DFT results

We ran r²SCAN on YTa3Os2 intermetallic [P4/mmm] and found that its magnetic moment is 0.00 μB/atom.